Crystal	Space group	Case	Method	Remark	Result	expt.
AuBe5-type Ni5Hf	-	neutral Ni monovacancy, 16e site (0.62, 0.62, 0.62), under Ni-rich conditions	DFT-r2SCAN	-	unrelaxed formation energy E_f 1.70 eV; change in net magnetic moment 0.0 μ_B	-
Hf(10-10)/BaSe(100)	-	-	r2SCAN+rVV10	-	shortest interatomic distance across the interface 2.89 Å; dipole-induced potential shift at the interface 1.75 eV	-
Sn2ZnCuCa	I-4m2	-	DFT-r2SCAN	-	unscreened Drude plasma energy 4.65 eV; smallest principal Drude plasma energy ħω_p 3.70 eV; lowest plasmon frequency 13.05 eV; solar absorptance at zero transmittance 46 %; visible transmittance T_vis at a film thickness of 10 nm 25 %; spectral extent of optical hyperbolicity 0.31 eV	-
Mg7Ba2F18	P-1	-	DFT-r2SCAN	-	average Bader charge of Ba 1.76 e; average Bader charge of Mg 1.79 e; average Bader charge of F -0.89 e	-
Cu2NiBa	R3m	-	r2SCAN+SOC	-	electronic density of states near the Fermi level (within about 0.2 eV) 0.536 states/eV per atom	-
TaSi2P4	P6_3/mmc	-	r2SCAN+D4	-	net magnetization 0.0 Bohr magnetons per atom	-
ScTl2SbTe4	P2/m	-	r2SCAN+rVV10	-	Sb quadrupolar coupling magnitude 36.7 MHz; frequency of the uppermost Sb NQR line 10.2 MHz	-
Ta6Zr3BC2	C2/m	-	DFT-HSE06	-	volume per atom 16 Å3/atom	-
AuRh2Ca5	I4/mcm	-	DFT-r2SCAN	metallic, and in good metals electrons carry most of the heat	B/G ratio 2.38; vl 3.64 km s⁻¹; sound velocity vT (shear mode) 1.89 km s⁻¹; average sound velocity 2.11 km s⁻¹; ΘD 213 K; minimum lattice contribution to the thermal conductivity 0.47 W/m·K	-
SrMg2P2O8	R-3	-	mBEEF	doubtful	orientationally averaged effective hole mass (harmonic average) 2.597 m0	-
RhNiCaP2	I-4m2	-	DFT-r2SCAN	-	shear modulus 65.1 GPa; modulus of elasticity 168 GPa; Poisson's ratio 0.29; density 5.87 g/cm3; B 134 GPa; universal elastic anisotropy index 0.38	-
Cu2SiS3	Cmc2_1	self-localized hole	DFT-r2SCAN	no self-trapped carrier was found	trapping energy 0.00 eV	-
CrMnFe2	P4mm	-	DFT-r2SCAN	-	saturation magnetization 1.28 T; P(EF) -22 %	-
4H-zinc(II) sulfide	-	+2% uniaxial deformation along [0001]	DFT-PBEsol	-	lowest optical-branch frequency at the BZ center (negative for an imaginary mode) 49.98 cm⁻¹; average high-frequency dielectric constant 6.047; static refractive index n(0) averaged over directions 2.459; extraordinary minus ordinary refractive index 0.039	unstrained ZnS (phase not stated): electronic permittivity 5; unstrained ZnS (wurtzite, P63mc): size of the birefringence 0.02; unstrained ZnS (zincblende, F-43m): refractive index 2.25 (at 10600 nm)
GaCuBaP2	C2/m	-	DFT-r2SCAN	-	computed lowest direct bandgap 0.23 eV	-
cadmium tin diarsenide	Pbam	-	r2SCAN+rVV10	-	shear modulus 19 GPa; modulus of elasticity 45 GPa	CdSnAs2 (I-42d): Young's modulus 75.3 GPa
NiDyB4	I4/mmm	-	DFT-r2SCAN	-	average phonon frequency of the Dy atoms 118 cm⁻¹; average phonon frequency of the Ni atoms 243 cm⁻¹; average phonon frequency of the B atoms 631 cm⁻¹	-
La4Si7	C2/m	-	DFT-r2SCAN	-	nearest-neighbour Si–Si distance 2.36 Å; first-neighbor distance r(La–Si) 3.11 Å	-
AlZr4	I4/m	-	DFT-r2SCAN	-	volume per atom 22 Å3/atom	-
Al2NaKH8	R-3m	-	DFT-r2SCAN	-	per-atom electron population of the occupied K(3p) states 6.0; occupied K 3p band centre relative to the VBM -12.02 eV; per-atom electron population of the occupied Al(3p) states 1.9; occupied Al 3p band centre relative to the VBM -1.09 eV; per-atom electron population of the occupied H(1s) states 1.3; occupied H 1s band centre relative to the VBM -1.47 eV	-
cuprous iodide	P3m1	-	r2SCAN+rVV10	-	computed lowest direct bandgap 2.09 eV; computed SOC-corrected band gap 1.86 eV	CuI (F-43m): band gap 2.95 eV (298 K); CuI (sphalerite, F-43m): band gap 2.95 eV (298 K, direct)
corundum (aluminium oxide)	-	Zn replacing Al	DFT-HSE06	-	total magnetisation (charge state +1) 2 μ_B; total magnetisation (charge state 0) 1 μ_B; total magnetisation (charge state -1) 0 μ_B	-
PbMn3(CO3)4	R32	-	r2SCAN+U	-	distance to the convex hull 16 meV/atom; density 4.42 g/cm3; formation enthalpy with spin-orbit coupling -1.753 eV per atom	-
Sr3Ti2TaO9	P-3m1	-	r2SCAN+U	-	per-atom electron population of the occupied Ti(3d) states 2.1; band center ε_3d − EF of occupied Ti states -5.44 eV; per-atom electron population of the occupied Ta(5d) states 2.5; band center ε_5d − EF of occupied Ta states -6.98 eV; per-atom electron population of the occupied O(2p) states 5.1; band center ε_2p − EF of occupied O states -5.50 eV	-
Cs2In2Te6O16	P-1	geometry: r2SCAN	G₀W₀@HSE06	-	computed lowest direct bandgap 5.63 eV	-
CrMg6N5	P6_3/mcm	-	DFT-r2SCAN	-	electron DOS effective mass 25 m0; effective DOS Nc (T = 300 K) 3.1e+21 per cm³; energy distance to the next-lowest conduction band with the same spin orientation 0.08 eV; effective hole mass 45 m0; density of states effective mass of holes 20 m0; NV (300 K) 2.3e+21 per cm³	-
NpTh2N5	C2/c	-	DFT-HSE06	-	computed bandgap 1.9 eV	-
SnY6S5	C2/m	-	DFT-r2SCAN	-	ε2^inter(0.5 eV) 62; ε2^inter(0.75 eV) 22; ε2^inter(1 eV) 8.8; ε2^inter(1.25 eV) 4.7; ε2^inter(1.5 eV) 3.4; ε2^inter(2 eV) 5.6	-
C16H14Br2N2	P21/c	-	r2SCAN+rVV10	-	per-atom electron population of the occupied C(2p) states 2.8; occupied C 2p band centre relative to the VBM -4.78 eV; per-atom electron population of the occupied H(1s) states 0.7; occupied H 1s band centre relative to the VBM -5.53 eV; per-atom electron population of the occupied N(2p) states 3.6; occupied N 2p band centre relative to the VBM -2.86 eV	-
thallous fluoride	Pbcm	CB electrons	HSE06+SOC	-	300 K Seebeck coefficient when doped to 1e+18 carriers per cubic centimeter -492 uV/K; 300 K Seebeck coefficient when doped to 1e+19 carriers per cubic centimeter -298 uV/K; 300 K Seebeck coefficient when doped to 1e+20 carriers per cubic centimeter -128 uV/K; 300 K Seebeck coefficient when doped to 1e+21 carriers per cubic centimeter -29 uV/K	-
InLaOSe2	P4/nmm	-	DFT-r2SCAN	-	ab-plane hole mass 0.88 m0; hole effective mass along the c axis 5.3 m0	-
Al3Ru4W	Pmmm	-	DFT-PBEsol	-	volume per atom 14 Å3/atom	-